Computed values

We ran r2SCAN on Al2WZr2 in P4/mbm and found that its cell volume per atom is 19 Å^3/atom.